Calculations on LiSrAl2 (Cmcm) with r2SCAN+rVV10 yield a formation energy of -0.2 eV per atom.
Calculations on CoPt4 (I4/mmm) with MACE-MPA-0 (machine-learned potential) yield a formation energy of -0.1 eV per atom.
Calculations on Na2PuSnSe4 (P2/m, #10) with r2SCAN+rVV10 yield a formation energy of -1.3 eV per atom.
Calculations on HfMn2Cu3 (P4/mmm, #123) with DFT-r2SCAN (remark: doubtful) yield a formation energy of 0.0 eV per atom.
Calculations on Yb2O2(CN2) (P-3m1, #164) with DFT-r2SCAN yield a formation energy of -2.1 eV per atom.
Calculations on Ru3Rh (Pmm2, #25) with MACE-MPA-0 (machine-learned potential) yield a formation energy of 0.0 eV per atom.
Calculations on Cs2V4O9 (I-42d, #122) with r2SCAN+U yield a formation energy of -2.5 eV per atom.
Calculations on TiNbMoN3 (Cm, #8) with BLYP (remark: doubtful: it includes the strain energy of another functional's geometry) yield a formation energy of -0.9 eV per atom.
With DFT (LDA), we obtain for TaCuAl (Imma, #74) (remark: doubtful: it includes the strain energy of another functional's geometry) a formation energy of -0.3 eV per atom.
With DFT-r2SCAN, we obtain for PaCr2B6 (Immm, #71) a formation energy of -0.6 eV per atom.
With DFT-HSE06, we obtain for Ni2PdCuSn4 (P-3m1) a formation energy of -0.3 eV per atom.
Calculations on HgCd4Te5 (I-4) with r2SCANh yield a formation energy of -0.5 eV per atom.
Calculations on C12H14Cl2N2Zn (C2/c, #15) with r2SCAN+rVV10 yield a formation energy of -0.2 eV per atom.
Experiment gives BeAlSiO4(OH) (P21/c) a formation enthalpy of -2533 kJ/mol (euclase, 298 K). With BLYP, we obtain for euclase (BeAlSiO4(OH)) a formation energy of -2.7 eV per atom.
With DFT-r2SCAN, we obtain for Gd2Po4O11 (C2/c, #15) a formation energy of -1.9 eV per atom.
With DFT-r2SCAN, we obtain for Mg5CdO6 (C2/m, #12) a formation energy of -2.6 eV per atom.
With r2SCAN+rVV10, we obtain for C16H18RuS2 (P-1) a formation energy of -0.1 eV per atom.
With DFT-r2SCAN, we obtain for SrRhGa (P4/nmm, #129) a formation energy of -0.7 eV per atom.
With r2SCAN+rVV10, we obtain for LiAgCl2 (Fd-3m) a formation energy of -1.4 eV per atom.
Calculations on Li2TiWN4 (Pc, #7) with DFT-r2SCAN yield a formation energy of -1.1 eV per atom.
Calculations on Sr4SbSe2Cl (I4/mmm, #139) with r2SCAN+rVV10 yield a formation energy of -2.1 eV per atom.
Calculations on Fe3Co2Ir3 (Pmmm, #47) with DFT-r2SCAN yield a formation energy of 0.0 eV per atom.
Calculations on Y4Si3GeO14 (Pm) with SOGGA11 (remark: doubtful: it includes the strain energy of another functional's geometry) yield a formation energy of -2.7 eV per atom.
Calculations on K2(NO3)(N3) (Pca21, #29) with r2SCAN+rVV10 yield a formation energy of -0.7 eV per atom.
With SOGGA, we obtain for Ta5NbIr2Ni4 (I4/mmm, #139) a formation energy of -0.3 eV per atom.
Calculations on Hg2CdTe2Se (Cmc21, #36) with DFT-r2SCAN yield a formation energy of -0.4 eV per atom.
Calculations on TiPdAs (P-62m, #189) with DFT-r2SCAN yield a formation energy of -0.8 eV per atom.
With r2SCAN+U, we obtain for Sr3Ni2O5 (Immm, #71) a formation energy of -2.2 eV per atom.
With DFT (LDA), we obtain for MgCdHgSe3 (Cm, #8) a formation energy of -0.6 eV per atom.
Calculations on ZnAlPS (R3m) with r2SCANh yield a formation energy of -0.9 eV per atom.
Calculations on KGaSe2 (I-42d, #122) with r2SCAN+D3(BJ) yield a formation energy of -1.1 eV per atom.
With r2SCAN+rVV10, we obtain for LiNiCuZnSb2 (I212121) a formation energy of -0.2 eV per atom.